Calculated properties

DFT-LDA run on Cs4Zn2SnSi (cesium zinc tin silicide) (Amm2, No. 38) finished: unit cell volume = 593.2 Å³, number of formula units Z = 2
MACE-MPA-0 (machine-learned potential) run on DyAuPb (F-43m) finished: unit cell volume = 320.2 Å³, number of formula units Z = 4
DFT (PBE) run on Lu3Mn6Sb2 (lutetium manganese antimonide) (Im-3m, No. 229) finished: unit cell volume (Z = 4) = 809.2 Å³, volume per atom = 18.39 Å³
r2SCAN meta-GGA run on Ti3Nb2Mn6Zn (P-1) finished: unit cell volume (12 atoms) = 182.0 Å³, volume per atom = 15.17 Å³